We ran r2SCAN meta-GGA on tetragonal AgLi₅Sb₂O₈ (P-4) and found that its electron effective mass is 0.45 m_e.
We ran r2SCAN meta-GGA on a tetragonal RhNb(1 1 0) slab (P4/mmm) and found that its workfunction is 4.37 eV.
When Sr3In3Al2 (Cmcm) is calculated with r2SCAN meta-GGA, the intraband plasma frequency is 2.57 eV, the square root of the mean-square Fermi velocity is 5.16 ×10⁵ m/s, the resistivity–mean free path product (ρλ) is 39.5 ×10⁻¹⁶ Ω m², the ωp,min is 1.72 eV, the maximum plasma energy ħω_p is 3.49 eV and the resistivity–mean free path product along the best axis is 21.9 ×10⁻¹⁶ Ω m².
We ran r2SCAN meta-GGA on orthorhombic CuAsSe (Pnma) and found that its magnetization M is 0.00 μB per atom.
When orthorhombic TiSc₃ (Imm2) is calculated with r2SCAN meta-GGA, the magnetization M is 0.00 μB per atom.
We ran r²SCAN+rVV10 shifted to the HSE06 gap on Rb2C6O4Br2·2H2O (P21/c) and found that its calculated onset energy in excess of the band gap Eg is 0.04 eV, its absorption threshold for vertical transitions at α = 10 μm⁻¹ is 3.10 eV, its linear absorption coefficient (direct transitions, 589 nm) is 0.00 per μm and its photovoltaic efficiency limit of a 0.5 μm film from direct optical transitions is 12.3 %.
When H in an interstitial position (Hᵢ) in alpha-ZnP₂O₆ is calculated with r²SCAN with HSE06 band edges, the transition level ε(+/-) measured from the VBM is 4.72 eV and the transition level ε(+/-) measured down from the CBM is 2.36 eV.
We ran r2SCAN meta-GGA on tetragonal NiCa₂SrBa (P4/mmm) and found that its reflectance at a wavelength of 450 nm is 55 %, its reflectance at a wavelength of 550 nm is 48 %, its reflectance at a wavelength of 633 nm is 52 % and its reflectance at a wavelength of 650 nm is 54 %.
When tetragonal ZnHg₃Se₄ (I-42m) is calculated with HSE06 hybrid DFT, the calculated bandgap is 0.39 eV.
When Ti3Rh2Au3 (P-62m) is calculated with r2SCAN meta-GGA, the reflectance at a wavelength of 450 nm is 52 %, the reflectance at a wavelength of 550 nm is 53 %, the reflectance at a wavelength of 633 nm is 52 % and the reflectance at a wavelength of 650 nm is 53 %.
We ran r²SCAN+rVV10 with HSE06 band edges on KNbO₃(010) with a ScPdSb(110) overlayer and found that its valence-band offset (ScPdSb minus KNbO₃) is 3.63 eV and its conduction-band offset (ScPdSb minus KNbO₃) is 0.74 eV.
When AgMnS2 (C2/m) is calculated with r2SCAN meta-GGA (remark: elastically unstable), the elastic stiffness C46 is -16.7 GPa.